Simulation summary

We ran r2SCAN on Cs2HgPb (Cmcm) and found that its unit cell volume (16 atoms) is 768.6 Å³.
We ran MACE-MPA-0 (machine-learned potential) on Ti2Sn2Te3SSe4 (P1) and found that its unit cell volume is 408.0 Å³, its number of formula units Z is 1 and its volume per atom is 34.00 Å³.
We ran PET-OMat-S (machine-learned potential) on InAl5N4As2 (R3) and found that its unit cell volume (hexagonal axes) is 584.6 Å³ and its number of atoms in the cell is 36.
When TlS (C2/c) is calculated with r²SCAN+rVV10, the unit cell volume is 1740 Å³ and the number of formula units Z is 32.
When Cs15TlTa8I48 (Cm) is calculated with r²SCAN+rVV10, the unit cell volume is 6019 Å³ and the number of formula units Z is 2.
When CuMgGe3N5 (P21/c) is calculated with r²SCAN+rVV10, the unit cell volume is 476.8 Å³ and the number of formula units Z is 4.
We ran MACE-MPA-0 (machine-learned potential) on TaTi3Si8 (Pmm2) and found that its unit cell volume is 172.7 Å³ and its number of formula units Z is 1.
We ran PBE on Ba2PbZr3O9 (P4/mmm) (remark: doubtful) and found that its unit cell volume is 223.6 Å³, its number of atoms in the cell is 15 and its volume per atom is 14.91 Å³.
When Co5Al4Si (P4/mmm) is calculated with r2SCAN, the unit cell volume (Z = 1) is 111.0 Å³ and the volume per atom is 11.10 Å³.
When CsCl-type AuMn is calculated with PBEsol (remark: not the ground state), the unit cell volume (Z = 1) is 31.83 Å³ and the volume per atom is 15.91 Å³.
When Nb4CrMoB4 (P4/m) is calculated with PBEsol, the unit cell volume is 116.0 Å³, the number of formula units Z is 1 and the volume per atom is 11.60 Å³.
When AlB5N5As (P-6m2) is calculated with rev-vdW-DF2, the unit cell volume (Z = 1) is 135.2 Å³.
We ran r²SCAN+U on Na4AgCu3F12 (Im-3) and found that its unit cell volume (Z = 2) is 504.0 Å³.
We ran PBEsol on CsRbAgP (Ama2) and found that its unit cell volume (16 atoms) is 510.8 Å³.
We ran r²SCAN+rVV10 on PdPtTe2O6 (P-1) and found that its unit cell volume is 153.5 Å³, its number of formula units Z is 1 and its volume per atom is 15.35 Å³.
We ran PBE on HfGeSiO6 (P2) and found that its unit cell volume is 166.1 Å³ and its number of formula units Z is 1.
We ran LDA on Au (Fm-3m) and found that its unit cell volume is 66.10 Å³ and its number of atoms in the cell is 4.
We ran vdW-DF on rock-salt ScN (Fm-3m) and found that its unit cell volume is 94.67 Å³ and its number of formula units Z is 4.
When In2GaAlSb4 (P-4m2) is calculated with PET-OMAD-S (machine-learned potential), the unit cell volume is 252.9 Å³ and the number of atoms in the cell is 8.
When stibnite-type Bi2S3 is calculated with PET-OMat-S+D3(BJ) (machine-learned potential), the unit cell volume is 483.2 Å³ and the number of atoms in the cell is 20.
When Y2Co2O7 (R-3) is calculated with r²SCAN+U, the unit cell volume (hexagonal axes) is 712.8 Å³ and the number of atoms in the cell is 66.
When Na2UTe3 (C2/m) is calculated with r²SCAN+rVV10, the unit cell volume is 763.7 Å³, the number of atoms in the cell is 24 and the volume per atom is 31.82 Å³.
We ran PBEsol on CaCoO2 (P4/mmm) and found that its unit cell volume is 44.59 Å³ and its number of formula units Z is 1.
When Te6As7P (Pm) is calculated with rev-vdW-DF2, the unit cell volume (14 atoms) is 357.6 Å³.
When Ti4TaCo3 (P4/mmm) is calculated with rMS-RPBEl, the unit cell volume (Z = 1) is 112.7 Å³.
We ran r2SCAN on Nb2AlN (P63/mmc) and found that its unit cell volume is 111.5 Å³ and its number of formula units Z is 2.
We ran r²SCAN+U on NiW2O6 (Fm-3m) and found that its unit cell volume (36 atoms) is 449.6 Å³ and its volume per atom is 12.49 Å³.
When C2N4S2 (C2/m) is calculated with r2SCAN, the unit cell volume (16 atoms) is 261.1 Å³.
We ran r2SCAN on orthorhombic CrVO4 (Cmcm) and found that its unit cell volume is 275.0 Å³, its number of formula units Z is 4 and its volume per atom is 11.46 Å³.
We ran PBE+U on Mg3Ni4O8 (R-3m) and found that its unit cell volume (hexagonal axes, Z = 3) is 450.0 Å³.
We ran r2SCAN on NiAlSi (R-3m) and found that its unit cell volume (hexagonal axes, 18 atoms) is 247.5 Å³ and its volume per atom is 13.75 Å³.
We ran r2SCAN on Sr3AsI3 (I4132) and found that its unit cell volume (Z = 8) is 2250 Å³.